Calculated properties

- NaCl-type lanthanum monosulphide, -2.4% biaxial strain parallel to (001): r2SCAN resistivity times mean free path, ρλ (in the basal plane) 10.69 10⁻¹⁶ Ω m², resistivity times mean free path, ρλ (along c) 11.98 10⁻¹⁶ Ω m², energy relative to the unstrained cell 22.48 meV/atom, mean in-plane stress, positive in tension -6.248 GPa
- Cu (copper) in Fm-3m, cubic, -0.75% biaxial strain parallel to (001): r2SCAN resistivity times mean free path, ρλ (in the basal plane) 6.538 10⁻¹⁶ Ω m², resistivity times mean free path, ρλ (along c) 6.498 10⁻¹⁶ Ω m², energy relative to the unstrained cell 0.728 meV/atom, mean in-plane stress, positive in tension -1.288 GPa
- β-lanthanum metal, +1% biaxial strain parallel to (001): PBEsol resistivity times mean free path, ρλ (in the basal plane) 6.958 10⁻¹⁶ Ω m², resistivity times mean free path, ρλ (along c) 6.968 10⁻¹⁶ Ω m², mean in-plane stress, positive in tension 0.552 GPa
- Lu in P63/mmc: r2SCAN resistivity times mean free path, ρλ (in the basal plane) 15.46 10⁻¹⁶ Ω m², resistivity times mean free path, ρλ (along c) 5.978 10⁻¹⁶ Ω m²
- PdHf<sub>2</sub> in I4/mmm, tetragonal, lattice fixed to that of Hf<sub>2</sub>Cu: r2SCAN resistivity times mean free path, ρλ (in the basal plane) 12.92 10⁻¹⁶ Ω m², resistivity times mean free path, ρλ (along c) 9.730 10⁻¹⁶ Ω m²
- AlCu<sub>2</sub>Ag in P-6m2, hexagonal: PBEsol resistivity times mean free path, ρλ (in the basal plane) 7.716 10⁻¹⁶ Ω m², resistivity times mean free path, ρλ (along c) 9.114 10⁻¹⁶ Ω m²
- Hf<sub>2</sub>CO in R-3m, rhombohedral: r2SCAN resistivity times mean free path, ρλ (in the basal plane) 9.172 10⁻¹⁶ Ω m², resistivity times mean free path, ρλ (along c) 31.62 10⁻¹⁶ Ω m²
- gamma-titanium monoaluminide in P4/mmm, tetragonal: vdW-DF-cx resistivity times mean free path, ρλ (in the basal plane) 8.083 10⁻¹⁶ Ω m², resistivity times mean free path, ρλ (along c) 10.30 10⁻¹⁶ Ω m²
- WMo2 in I4/mmm: PBEsol resistivity times mean free path, ρλ (in the basal plane) 6.788 10⁻¹⁶ Ω m², resistivity times mean free path, ρλ (along c) 6.463 10⁻¹⁶ Ω m²
- AlB2-type yttrium diboride in P6/mmm, hexagonal: r2SCAN resistivity times mean free path, ρλ (in the basal plane) 11.19 10⁻¹⁶ Ω m², resistivity times mean free path, ρλ (along c) 15.07 10⁻¹⁶ Ω m²
- β-elemental tin in I4<sub>1</sub>/amd, tetragonal, under biaxial strain of -2.4% in the (001) plane, other dimensions fixed: r2SCAN resistivity times mean free path, ρλ (in the basal plane) 8.304 10⁻¹⁶ Ω m², resistivity times mean free path, ρλ (along c) 9.218 10⁻¹⁶ Ω m²
- TiWC<sub>2</sub> in P-4m2, tetragonal: r2SCAN resistivity times mean free path, ρλ (in the basal plane) 10.00 10⁻¹⁶ Ω m², resistivity times mean free path, ρλ (along c) 17.33 10⁻¹⁶ Ω m²
- Al<sub>3</sub>W<sub>2</sub> in I4/mmm, tetragonal: r2SCAN resistivity times mean free path, ρλ (in the basal plane) 12.06 10⁻¹⁶ Ω m², resistivity times mean free path, ρλ (along c) 17.53 10⁻¹⁶ Ω m², Poisson's ratio (Hill average) 0.309
- hcp Mg in P63/mmc, +1.5% biaxial strain in the (0001) plane: r2SCAN resistivity times mean free path, ρλ (in the basal plane) 10.95 10⁻¹⁶ Ω m², resistivity times mean free path, ρλ (along c) 10.33 10⁻¹⁶ Ω m², mean in-plane stress, positive in tension 1.245 GPa
- L10 IrNb: r2SCAN resistivity times mean free path, ρλ (in the basal plane) 5.804 10⁻¹⁶ Ω m², resistivity times mean free path, ρλ (along c) 6.311 10⁻¹⁶ Ω m²
- hcp Ag in P63/mmc, at 4.5 GPa: PBE+rVV10L resistivity times mean free path, ρλ (in the basal plane) 7.992 10⁻¹⁶ Ω m², resistivity times mean free path, ρλ (along c) 8.751 10⁻¹⁶ Ω m²
- RuTa<sub>2</sub>N<sub>3</sub> in P-62m, hexagonal: PBEsol resistivity times mean free path, ρλ (in the basal plane) 19.50 10⁻¹⁶ Ω m², resistivity times mean free path, ρλ (along c) 9.786 10⁻¹⁶ Ω m², Poisson's ratio (Hill average) 0.364, longitudinal speed of sound in a polycrystal 6.035 km/s, transverse speed of sound in a polycrystal 2.787 km/s, elastic Debye temperature 422.0 K
- IrRhPt2 in P3m1, on the lattice of IrRhAl2: r2SCAN resistivity times mean free path, ρλ (in the basal plane) 5.058 10⁻¹⁶ Ω m², resistivity times mean free path, ρλ (along c) 6.781 10⁻¹⁶ Ω m²
- delta′-NbN in P63/mmc, -2% biaxial strain in the (0001) plane: r2SCAN resistivity times mean free path, ρλ (in the basal plane) 31.44 10⁻¹⁶ Ω m², resistivity times mean free path, ρλ (along c) 22.46 10⁻¹⁶ Ω m², energy relative to the unstrained cell 21.32 meV/atom, mean in-plane stress, positive in tension -16.48 GPa
- NiAs-type ScTe in P63/mmc, -2.4% uniaxial strain along [0001]: r2SCAN resistivity times mean free path, ρλ (in the basal plane) 29.84 10⁻¹⁶ Ω m², resistivity times mean free path, ρλ (along c) 12.10 10⁻¹⁶ Ω m², energy relative to the unstrained cell 2.368 meV/atom, uniaxial stress, positive in tension -1.371 GPa
- fluorite-type PtSn2 in Fm-3m, +3% uniaxial strain along [111]: PBEsol resistivity times mean free path, ρλ (in the basal plane) 13.95 10⁻¹⁶ Ω m², resistivity times mean free path, ρλ (along c) 13.07 10⁻¹⁶ Ω m², energy relative to the unstrained cell 4.720 meV/atom, uniaxial stress, positive in tension 2.177 GPa
- hexagonal molybdenum monophosphide: vdW-DF resistivity times mean free path, ρλ (in the basal plane) 13.58 10⁻¹⁶ Ω m², resistivity times mean free path, ρλ (along c) 9.432 10⁻¹⁶ Ω m²
- fcc calcium metal, -1% biaxial strain parallel to (111): PBE resistivity times mean free path, ρλ (in the basal plane) 11.26 10⁻¹⁶ Ω m², resistivity times mean free path, ρλ (along c) 11.69 10⁻¹⁶ Ω m², energy relative to the unstrained cell 1.255 meV/atom, mean in-plane stress, positive in tension -0.535 GPa
- TiHf<sub>2</sub>CN<sub>2</sub> in P3m1, trigonal: PBEsol resistivity times mean free path, ρλ (in the basal plane) 8.747 10⁻¹⁶ Ω m², resistivity times mean free path, ρλ (along c) 12.25 10⁻¹⁶ Ω m², Poisson's ratio (Hill average) 0.220, longitudinal speed of sound in a polycrystal 6.738 km/s, transverse speed of sound in a polycrystal 4.036 km/s, elastic Debye temperature 597.6 K
- gamma-CuTi in P4/nmm, tetragonal: r2SCAN resistivity times mean free path, ρλ (in the basal plane) 9.758 10⁻¹⁶ Ω m², resistivity times mean free path, ρλ (along c) 16.05 10⁻¹⁶ Ω m²
- RuRh in P-3m1: r2SCAN resistivity times mean free path, ρλ (in the basal plane) 4.427 10⁻¹⁶ Ω m², resistivity times mean free path, ρλ (along c) 6.416 10⁻¹⁶ Ω m²
- CuPt<sub>2</sub> in P-3m1, trigonal: LDA resistivity times mean free path, ρλ (in the basal plane) 4.859 10⁻¹⁶ Ω m², resistivity times mean free path, ρλ (along c) 7.053 10⁻¹⁶ Ω m²
- PtAg in I41/amd: PBEsol resistivity times mean free path, ρλ (in the basal plane) 14.99 10⁻¹⁶ Ω m², resistivity times mean free path, ρλ (along c) 11.71 10⁻¹⁶ Ω m²
- Rb in Im-3m, +0.8% biaxial strain in the (001) plane: PBEsol resistivity times mean free path, ρλ (in the basal plane) 24.86 10⁻¹⁶ Ω m², resistivity times mean free path, ρλ (along c) 25.05 10⁻¹⁶ Ω m²
- fcc aluminium, -0.75% biaxial strain parallel to (001): PBEsol resistivity times mean free path, ρλ (in the basal plane) 5.037 10⁻¹⁶ Ω m², resistivity times mean free path, ρλ (along c) 4.944 10⁻¹⁶ Ω m²
- MoTiC in R3m, rhombohedral: r2SCAN resistivity times mean free path, ρλ (in the basal plane) 14.87 10⁻¹⁶ Ω m², resistivity times mean free path, ρλ (along c) 12.24 10⁻¹⁶ Ω m²
- NbZrSi in P3m1, trigonal: PBE resistivity times mean free path, ρλ (in the basal plane) 10.62 10⁻¹⁶ Ω m², resistivity times mean free path, ρλ (along c) 20.70 10⁻¹⁶ Ω m²